Within r2SCAN with HSE06 band edges, the yttrium monosilicide/indium phosphide (001) metal-semiconductor junction (remark: this method failed a lab check: a barrier's change between two contacts on one III–V crystal; this method failed a lab check: a barrier's change between two nitrides or other such compounds on Si or Ge) is found to have a Schottky barrier to the conduction band of 0.17 eV and a Schottky barrier to the valence band of 1.17 eV. Within r2SCAN+rVV10, Sr4Bi2N (I4/mmm) is found to have an atomic volume of 32 Å3/atom. CuGaOS (P21/c) was studied in r2SCAN + SOC (remark: The undoped crystal's own electrons and holes change the coefficient by 10 μV/K or more up to 10¹⁹ per cm³ at 600 K and up to 10²⁰ at 900 K, and the second set's often at heavier doping and lower temperature too. Those values, of which some even have their sign reversed, hang on the gap, and on giving electrons and holes the same relaxation time. r2SCAN usually makes a gap too narrow. HSE06 gives these bands a gap of 1.33 eV), where its S (undoped, highest-σ direction, 300 K) equals -530 μV K⁻¹, its S (undoped, highest-σ direction, 600 K) equals -249 μV K⁻¹, its S (undoped, highest-σ direction, 900 K) equals -264 μV K⁻¹, its intrinsic S at T = 600 K along the principal axis with the second-largest σ equals -370 μV K⁻¹ and its intrinsic S at T = 900 K along the principal axis with the second-largest σ equals -163 μV K⁻¹. Within r2SCAN+rVV10, Sr2CoIr (R3m) is found to have a Co 3d orbital occupancy per atom of 7.8, a normalized first moment of the occupied Co 3d projected density of states about EF of -2.43 eV, an Ir 5d orbital occupancy per atom of 8.4 and a normalized first moment of the occupied Ir 5d projected density of states about EF of -2.68 eV. Within HSE, YGa3 (Pm-3m) is found to have an atomic volume of 19 Å3/atom. Zn2NCl (Pna21) was studied in r²SCAN, where its Zn 3d orbital occupancy per atom equals 9.9, its normalized first moment of the occupied Zn 3d projected density of states about the VBM equals -5.38 eV, its N 2p orbital occupancy per atom equals 4.9, its normalized first moment of the occupied N 2p projected density of states about the VBM equals -2.27 eV, its Cl 3p orbital occupancy per atom equals 5.7 and its normalized first moment of the occupied Cl 3p projected density of states about the VBM equals -2.61 eV. A randomly substituted solid solution of (GaxSc1−x)2O3 (x = 0.75) (C2/m) was studied in r²SCAN, where its mean nearest-neighbour Ga–O distance equals 1.95 Å and its mean nearest-neighbour Sc–O distance equals 2.05 Å. LiGd(CN2)2 (P21/m) was studied in r²SCAN, where its net spin moment equals 0.0 μ_B/atom. Within derived from AMSET without the carriers' screening of phonons (r2SCAN's bands fitted to HSE06's, with spin-orbit coupling), and from the phonons' Boltzmann equation (r2SCAN+U), Sc2MoO6 (P42/mnm) is found to have an n-type zT_max at 900 K with κ_lat extrapolated from 300 K of 0.0701. CaNi4Cu (F-43m) was studied in r²SCAN, where its ε1 at 633 nm equals -5.7 and its imaginary part of the dielectric constant at a wavelength of 633 nm equals 21. TlYbS2 (0001) (R-3m) (terminated by half a layer of Tl over S) was studied in r²SCAN, where its vacuum work function equals 4.7 eV. Co4Ni7Ir (P-1) was studied in r²SCAN, where its net spin moment equals 1.1 μ_B/atom. Pb3AlF9·H2O (P-1) was studied in r²SCAN, where its Pb 6s orbital occupancy per atom equals 1.9, its normalized first moment of the occupied Pb 6s projected density of states about the VBM equals -4.30 eV, its Pb 6p orbital occupancy per atom equals 0.7, its normalized first moment of the occupied Pb 6p projected density of states about the VBM equals -3.35 eV, its Al 3p orbital occupancy per atom equals 0.5 and its normalized first moment of the occupied Al 3p projected density of states about the VBM equals -4.15 eV. Within DFT-LDA, substitutional P on the C site (P_C) (next to 6 Zr) in Hf3Zr3C2N4 (P3m1) (1 out of 6) is found to have a N(E) within ~0.4 eV of EF of 0.278 states/eV per atom. Al4Te2Se3 (C2/m) was studied in Eliashberg theory (on r2SCAN's linear response, with PBEsol's spin-orbit correction), where its r2SCAN electronic specific heat coefficient γ, including any spin-orbit correction equals 7.39 mJ/(mol K²), its anisotropic Eliashberg Tc with the r2SCAN functional (incl. SOC correction, if any) equals 0.8 K, its electron-phonon mass enhancement parameter λ equals 0.49, its superconducting transition temperature from isotropic Eliashberg theory equals 0.8 K, its clean-limit λL (r2SCAN, SOC-corrected where applicable) equals 65 nm and its clean-limit coherence length (r2SCAN, with any SOC correction) equals 848 nm. Sc2Fe3Si (R-3m) was studied in r²SCAN, where its plasma frequency equals 2.27 eV, its vF,rms equals 2.24 ×10⁵ m/s, its ρ0λ product equals 23.7 ×10⁻¹⁶ Ω m², its lowest plasma frequency ωp equals 2.27 eV, its maximum plasma energy ħω_p equals 2.28 eV and its product of resistivity and electron mean free path along the most favourable axis equals 21.8 ×10⁻¹⁶ Ω m². Er3O2F5 (Pnma) was studied in r²SCAN, where its nearest-neighbour Er–O distance equals 2.17 Å and its nearest-neighbour Er–F distance equals 2.18 Å. Within r²SCAN, Rh2CuAl3 (P4/mmm) is found to have an ε1 at 633 nm of -11 and an imaginary part of the dielectric constant at a wavelength of 633 nm of 18. Within r²SCAN, substitutional Sn on the Si site at the PtSi(110)/Si(111) interface (impurity sheet density 0.65×10¹⁴ cm⁻²) (remark: an idealized interface; this method failed its lab check) is found to have a ΔE_seg (bulk Si → interface) of -0.89 eV, a segregation energy E_seg from the PtSi interior of -1.13 eV and an n-SBH shift relative to the undoped interface of -0.01 eV. HgInS (C2/m) was studied in r2SCAN+rVV10, where its principal component of the electric field gradient at the indium site equals -15.4 ×10²¹ V/m², its ηQ(In) equals 0.56, its magnitude of CQ(In) equals 288 MHz, its highest NQR transition frequency for In equals 46.8 MHz, its principal component of the electric field gradient at the sulfur site equals -4.18 ×10²¹ V/m² and its ηQ(S) equals 0.03. CdZn3SeTe3 (R3m) was studied in PET-OMAD-S (machine-learned potential) (remark: without LO-TO splitting), where its highest phonon wavenumber at q = 0 (without LO–TO splitting) equals 218 cm^-1. Fr2PdF4 (P4/mmm) was studied in r2SCAN shifted to the HSE06 gap, where its refractive index extrapolated to infinite wavelength equals 1.55, its clamped-ion dielectric permittivity ε(∞) equals 2.41, its index of refraction at 589 nm equals 1.57, its birefringence Δn at long wavelengths equals 0.028, its 589 nm birefringence equals 0.029 and its Abbe's number equals 54. Within GGA-PBEsol, Ni7Cu (Fm-3m) (at the lattice parameters of Ni7Ag) is found to have a net spin moment of 0.5 μ_B/atom. ScZr3Ru4 (Pmmm) was studied in r²SCAN, where its ε1 at 633 nm equals 3.6 and its imaginary part of the dielectric constant at a wavelength of 633 nm equals 23. Within r2SCAN+rVV10, cubic hafnium dodecaboride (111) on a hexagonal BaAgP (0001) substrate is found to have a shortest interatomic distance across the interface of 2.98 Å. Within r²SCAN, Rb3Gd(BO3)2 (P-3m1) is found to have a nearest-neighbour B–O distance of 1.39 Å, a nearest-neighbour Gd–O distance of 2.32 Å and a nearest-neighbour Rb–O distance of 2.87 Å. Within r2SCAN+rVV10, C9H10N4S2 (P-1) is found to have a mh* (14° from a*) of 1.8 m_0, a mh* (2° from b) of 7.5 m_0 and a hole effective mass mh* normal to the (001) plane of 41 m_0. Zr3CoNi2Al3 (P-62m) was studied in r²SCAN, where its B0 equals 149 GPa. C26H30N8NiS4 (P-1) was studied in r2SCAN+rVV10 shifted to the HSE06 gap, where its refractive index extrapolated to infinite wavelength equals 1.89, its clamped-ion dielectric permittivity ε(∞) equals 3.59, its index of refraction at 589 nm equals 2.02, its birefringence Δn at long wavelengths equals 0.438, its 589 nm birefringence equals 0.532 and its photon energy at which the direct absorption coefficient reaches 1 μm⁻¹ equals 2.56 eV. VNbAs2P2 (Cm) was studied in GGA-PBEsol, where its heat of formation equals -0.6 eV/atom. Within r²SCAN, Sr3Au2Zn3 (Cmcm) is found to have a computed Eg of 0.0 eV. cubic SiC2N4 (100) deposited on tetragonal Ba2ZrO4 (001) was studied in r2SCAN+rVV10 with HSE06 band edges, where its hole barrier from SiC2N4 into Ba2ZrO4 equals -0.38 eV and its electron barrier from Ba2ZrO4 into SiC2N4 equals 0.57 eV.